DFT results

| Formula | Symmetry | Case | Functional | Result |
|---|---|---|---|---|
| BeGaON | Pca21 | - | HSE06 | magnetic moment per atom 0.00 Bohr magnetons per atom |
| calcium zinc germanide CaZn2Ge2 | I4/mmm | - | the RPA on formation and cohesion (on r²SCAN's orbitals) | RPA atomization energy per atom 2.61 eV per atom; energy of formation from the elements within the RPA -0.307 eV per atom |
| zinc tin tantalum oxide Zn2SnTa2O8 | C2/c | - | r2SCAN | bulk modulus 121 GPa |
| sodium zirconium sulfide NaZrS2 | R-3m | - | LDA (VWN) | density of electronic states g(E) within roughly 0.2 eV on either side of the Fermi level 0.410 states/eV per atom; avg. Fermi velocity v_F 5.004 10⁵ m/s |
| rubidium palladium hydride Rb3PdH5 | P4/mbm | electron self-trapping | r2SCAN | E_trap 0.57 eV; energy level below the conduction band minimum 1.65 eV; structural distortion energy ΔE_dist 1.08 eV |
| Al(SH)Se | Cm | - | r²SCAN+rVV10 | electron effective mass along b 0.18 m₀; electron effective mass m_e* at 7° from a 1.0 m₀; electron effective mass m_e* at 7° from the (001) normal 2.6 m₀ |
| Na3H2F | P-3m1 | - | r2SCAN | computed band gap 4.20 eV |
| AgBiSF2 | Cmcm | - | r2SCAN | energy above the ground-state hull 52 meV atom⁻¹; cohesive energy E_c 3.42 eV per atom; theoretical density 6.52 g cm⁻³; formation energy with SOC -1.355 eV per atom |